Computed values

r²SCAN predicts that Sn2Pd7Ba3 (space group No. 166) has an energy above hull of 72 meV/atom, a cohesive energy of 4.06 eV/atom, a states at Fermi level of 0.38 per eV per atom, an unenhanced Sommerfeld coefficient of 10.8 mJ/(mol K²), a density of 8.71 g/cm³ and a formation energy with spin-orbit coupling of -0.615 eV/atom.
r²SCAN predicts that ZnP2S6 (space group C2/c) has an isochoric heat capacity (50 K) of 50.4 J/(mol K), an isochoric heat capacity (100 K) of 103.5 J/(mol K), an isochoric heat capacity (200 K) of 162.9 J/(mol K), an isochoric heat capacity (298 K) of 189.9 J/(mol K), an isochoric heat capacity (600 K) of 214.2 J/(mol K) and an isochoric heat capacity (1000 K) of 220.5 J/(mol K).
PET-OMAD-S (machine-learned potential) gives YMg2As2 (space group No. 164) a lowest optical phonon at the zone centre (negative if imaginary) of 122.2 cm⁻¹, a mean linear thermal expansion coefficient at 300 K of 11.08 10⁻⁶/K, a mean Grüneisen parameter at 300 K of 1.237, a heat capacity at constant pressure at 300 K of 117.65 J/(mol K) and an entropy at 298.15 K of 163.30 J/(mol K).
r²SCAN gives Mn2NaSe3 (space group No. 164) an energy above hull of 0.0 meV/atom, a cohesive energy of 3.51 eV/atom, a states at Fermi level of 0.27 per eV per atom, an unenhanced Sommerfeld coefficient of 3.84 mJ/(mol K²) and a density of 4.90 g/cm³.
PBEsol+DMFT gives Au4Ni3 (space group No. 139) an electronic heat capacity coefficient γ of 34.846 mJ/(mol K²).
r2SCAN+rVV10 gives a-IGZO (Zn:In:Ga = 43:30:27) (remark: a learned potential made the glass) a vibrational entropy at 300 K of 2.66 k_B per atom and a zero-point energy of 61.8 meV/atom.
r²SCAN predicts that RhYLa2Ca (space group No. 123) has an energy above hull of 86 meV/atom, a cohesive energy of 4.21 eV/atom, a states at Fermi level of 1.34 per eV per atom, an unenhanced Sommerfeld coefficient of 15.80 mJ/(mol K²) and a density of 4.72 g/cm³.
PBEsol+DMFT at 600 K with a fixed double counting predicts that FeZrSi (space group No. 129) (double counting: fixed, bands: pbesol, kelvin: 600) has a magnetic ions' share of the states at the poorer edge of the gap by DMFT, taken as 0 if there is no gap or a wide band sets it of 0.00 % and an electronic heat capacity coefficient by DMFT of 51.6 mJ/(mol K²).
r²SCAN gives FePd4Au3 (space group P4/mmm) an energy above hull of 10 meV/atom, a cohesive energy of 4.05 eV/atom, a states at Fermi level of 0.48 per eV per atom, an unenhanced Sommerfeld coefficient of 9.04 mJ/(mol K²), a density of 14.24 g/cm³ and a formation energy with spin-orbit coupling of -0.134 eV/atom.
PBEsol+DMFT predicts that a sheet of Ti2PSe2 (two layers, parallel, Se over Ti) has an electronic heat capacity coefficient γ of 5.260 mJ/(mol K²).
r²SCAN gives Sc5ZrRh6 (space group Cmmm) an energy above hull of 8 meV/atom, a cohesive energy of 5.91 eV/atom, a states at Fermi level of 0.50 per eV per atom, an unenhanced Sommerfeld coefficient of 14.2 mJ/(mol K²) and a density of 7.69 g/cm³.
PBEsol+DMFT predicts that Fe2LaSi (space group No. 166) has an electronic heat capacity coefficient γ of 75.56 mJ/(mol K²).